First-principles data

formula  symmetry  method  result  observed
(S8)3(AsI3)  R3m  r2SCAN+rVV10  theoretical lowest direct bandgap 2.50 eV; bandgap calculated with spin–orbit coupling (SOC) 2.20 eV  band gap = 2.31 eV
Ni$_{2}$Si/F-terminated diamond (001) interface  -  r2SCAN meta-GGA  interfacial energy per unit area (γ$_{int}$) -2.23 J/m²  -